DFT results

Q: What does DFT-r2SCAN give for Gd1 Mg3 Pt1 Ru2 Y2 (Amm2, No. 38)?
A: The cell volume per atom is 20.6 Å³ per atom.